formula; symmetry; lab value; method; remark; result
Cr1 Cs2 I4; I4/mmm; -; r²SCAN+U+rVV10; -; "energy above the convex hull 16 meV/atom; density of states at the Fermi energy 0.11 per eV per atom; band value of the electronic specific heat coefficient 1.82 mJ/(mol K²); ρ_calc 4.47 g cm⁻³; formation energy with SOC -1.256 eV/atom"
Ca3In2Ge4; C2/m; -; r²SCAN; -; "energy above the convex hull 72 meV/atom; E_coh 3.45 eV/atom; density of states at the Fermi energy 0.12 per eV per atom; band value of the electronic specific heat coefficient 2.43 mJ/(mol K²); ρ_calc 4.85 g cm⁻³"
In2 Mg6 Ni1; P-62m; -; r²SCAN; -; "energy above the convex hull 6 meV/atom; E_coh 2.32 eV/atom; density of states at the Fermi energy 0.38 per eV per atom; band value of the electronic specific heat coefficient 8.01 mJ/(mol K²); ρ_calc 3.89 g cm⁻³"
SrPtCu2; Pmmn; -; r²SCAN; -; "energy above the convex hull 59 meV/atom; E_coh 4.21 eV/atom; density of states at the Fermi energy 0.32 per eV per atom; band value of the electronic specific heat coefficient 3.00 mJ/(mol K²); ρ_calc 8.50 g cm⁻³; formation energy with SOC -0.376 eV/atom"
As1 Pd4 Sb3 Sr2; P-4m2; -; r²SCAN; -; "energy above the convex hull 12 meV/atom; E_coh 3.88 eV/atom; density of states at the Fermi energy 0.43 per eV per atom; band value of the electronic specific heat coefficient 10.0 mJ/(mol K²); ρ_calc 7.63 g cm⁻³; formation energy with SOC -0.822 eV/atom"
Al6 Au2 Ga1; Immm; -; r²SCAN; -; "energy above the convex hull 0.0 meV/atom; E_coh 3.80 eV/atom; density of states at the Fermi energy 0.18 per eV per atom; band value of the electronic specific heat coefficient 3.87 mJ/(mol K²); ρ_calc 6.39 g cm⁻³; formation energy with SOC -0.359 eV/atom"
Ge2 Ho1 Rh2; I4/mmm; -; r²SCAN; -; "energy above the convex hull 0.0 meV/atom; density of states at the Fermi energy 0.47 per eV per atom; band value of the electronic specific heat coefficient 5.60 mJ/(mol K²); ρ_calc 9.95 g cm⁻³"
Au3 Ga4 Mg1 Sr2; P-4m2; -; r²SCAN; -; "energy above the convex hull 58 meV/atom; E_coh 3.28 eV/atom; density of states at the Fermi energy 0.47 per eV per atom; band value of the electronic specific heat coefficient 11.0 mJ/(mol K²); ρ_calc 8.19 g cm⁻³; formation energy with SOC -0.602 eV/atom"
Ca5 In6 Y1; Immm; -; r²SCAN; -; "energy above the convex hull 6 meV/atom; E_coh 3.00 eV/atom; density of states at the Fermi energy 0.47 per eV per atom; band value of the electronic specific heat coefficient 13.3 mJ/(mol K²); ρ_calc 4.85 g cm⁻³"
B2 Er1 Ir3; P6/mmm; B2 Er1 Ir3 (C2/m): density 16.16 g/cm³ (calculated from unit cell, X-ray diffraction); r²SCAN; 4f levels left out; "energy above the convex hull 5 meV/atom; density of states at the Fermi energy 0.28 per eV per atom; band value of the electronic specific heat coefficient 3.90 mJ/(mol K²); ρ_calc 16.01 g cm⁻³; formation energy with SOC -0.751 eV/atom"
PdCr2Te6; P-31m; -; r²SCAN+rVV10; -; "energy above the convex hull 26 meV/atom; E_coh 3.34 eV/atom; density of states at the Fermi energy 0.44 per eV per atom; band value of the electronic specific heat coefficient 9.36 mJ/(mol K²); ρ_calc 7.00 g cm⁻³; formation energy with SOC -0.347 eV/atom"
Ge3 Pd6 Sr2; P-62m; -; r²SCAN; -; "energy above the convex hull 70 meV/atom; E_coh 4.25 eV/atom; density of states at the Fermi energy 0.38 per eV per atom; band value of the electronic specific heat coefficient 9.9 mJ/(mol K²); ρ_calc 8.02 g cm⁻³"